First-principles data

formula, symmetry, functional, magnetic moment per atom [μB per atom]
Zr2Mn3Bi, P63/mmc, DFT (r2SCAN), 0.00